DFT results

At the r²SCAN+rVV10 level, a neutral Ge vacancy defect in GeSiS$_{3}$ (P2$_{1}$/c, #14) (μ_Ge at the Ge-rich limit) shows a net moment change of 0.0 μB.
At the r²SCAN level, HfZr2Co9 (R-3m) (+2% biaxial strain in the (0001) plane) shows a lattice parameter a of 4.819 Å, a c-axis length of 23.17 Å, a volumetric mass density of 9.528 g/cm³, an avg. NN distance r$_{NN}$ of 2.454 Å, a min. Hf–1NN distance of 2.783 Å and a distance from Hf to its farthest first-shell neighbor of 3.205 Å.